Im-3m Nb(110) on Cmc21 BaZnF4(010) / r2SCAN+rVV10 / shortest distance across: 2.25 Å / interface dipole: 1.94 eV
tetragonal LaCuOSe(100) covered by cubic TiW(111) [bcc (111)] / r2SCAN+rVV10 / shortest distance across: 1.90 Å / interface dipole: 0.334 eV
cubic BaSnO3(110) covered by tetragonal Pt2Si(112), fit 3 / r2SCAN+rVV10 / shortest distance across: 1.71 Å / interface dipole: 0.416 eV
P6422 TaSi2(10-10) on Cmcm YGe3(010) / r2SCAN+rVV10 / shortest distance across: 2.41 Å
cubic BeS(110) covered by cubic ScRh3(110) / r2SCAN+rVV10 / shortest distance across: 2.26 Å / interface dipole: -0.507 eV
hexagonal MoS2(0001) covered by orthorhombic BaAu2P4(001) / r2SCAN+rVV10 / shortest distance across: 2.72 Å
orthorhombic Cs2S(001) covered by cubic Nb(100), fit 4 / r2SCAN+rVV10 / shortest distance across: 2.61 Å / interface dipole: 3.05 eV
monoclinic Al2O3(100) covered by hexagonal Tc(10-10) / r2SCAN+rVV10 / shortest distance across: 2.30 Å / interface dipole: 0.94 eV
orthorhombic Rb2S5(001) covered by cubic TiW(110) [bcc (110)] / r2SCAN+rVV10 / shortest distance across: 2.34 Å / interface dipole: 1.08 eV
hexagonal WSe2(0001) covered by orthorhombic MoGe2(100) / r2SCAN+rVV10 / shortest distance across: 3.15 Å / interface dipole: 0.15 eV
tetragonal SrMoO4(112) covered by cubic Ag(111) / r2SCAN+rVV10 / shortest distance across: 2.31 Å / interface dipole: 0.394 eV
Pm-3m VIr3(110) on Pnma GdScO3(100) / r2SCAN+rVV10 / shortest distance across: 1.81 Å / interface dipole: 0.738 eV
I-43d Bi4Ge3O12(100) on I-42m Zr3GeO8(001) / r2SCAN+rVV10 / shortest distance across: 1.77 Å
orthorhombic CaNb2O4(010) covered by cubic Pt(111) / r2SCAN+rVV10 / shortest distance across: 2.99 Å / interface dipole: 3.36 eV
Pn-3m SiC2N4(100) on Fm-3m GeTe(100) / r2SCAN+rVV10 / shortest distance across: 1.93 Å
rhombohedral Al4C3(0001) covered by cubic Au(111) / r2SCAN+rVV10 / shortest distance across: 2.51 Å / interface dipole: 1.37 eV